Computed values

1. monoclinic Hg4At3Br5 in Cm: r2SCAN+D3(BJ) mean nearest-neighbour distance of At 2.726 Å, mean nearest-neighbour distance of Br 2.501 Å